Calculated properties

With MS1, we obtain for TaNbC [Fmmm] a unit cell volume (24 atoms) of 307.9 Å³.
Calculations on ordered GaSe0.5S0.5 [P63mc] with PBE+D3(BJ) yield a cell volume V (8 atoms) of 183.9 Å³.
Calculations on CaLa2Ni2 [Cmmm] with N12 yield a cell volume V (10 atoms) of 263.2 Å³.
With DFT (r2SCAN), we obtain for InGa2Al2As5 [Imm2] a unit cell volume of 477.4 Å³ and a number of atoms in the cell of 20.
Calculations on CsLiZnS2 [P222] with r2SCAN+rVV10 yield a unit-cell volume (20 atoms) of 457.0 Å³.
Calculations on Ca2ZrSnO6 [P4/mmm] with DFT (PBEsol) yield a cell volume (Z = 1) of 134.2 Å³.
Calculations on ZrV2S4 [Cm] with MACE-MPA-0 (machine-learned potential) yield a unit cell volume of 243.8 Å³ and a number of formula units Z of 2.
With vdW-DF-cx, we obtain for PHF2 [P212121] a unit-cell volume (Z = 4) of 189.6 Å³ and a volume per atom of 11.85 Å³.
Calculations on Ti2Ta2Ru5Al [Amm2] with DFT (r2SCAN) yield a unit cell volume of 295.7 Å³ and a number of atoms in the cell of 20.
Calculations on MgZn2O3 [Imm2] with DFT (r2SCAN) yield a unit cell volume of 141.6 Å³ and a number of formula units Z of 2.
Calculations on MoReSe4 [P-6m2] with rev-vdW-DF2 yield a unit cell volume (Z = 1) of 121.3 Å³.
Calculations on PbGeSnSSe2 [Amm2] with SevenNet-0 (machine-learned potential) yield a unit cell volume of 647.9 Å³ and a number of formula units Z of 4.